Calculated properties

With DFT-r2SCAN, we obtain for CoPt₂Rh (P4mm, no. 99) a Drude plasma frequency of 7.06 eV, an rms band velocity at the Fermi level of 5.71 ×10⁵ m/s, a ρλ of 6.37 ×10⁻¹⁶ Ω m², a minimum plasma frequency of 5.81 eV, a plasma frequency along the direction where it is highest of 7.61 eV and a ρ_0λ along the best axis of 5.48 ×10⁻¹⁶ Ω m².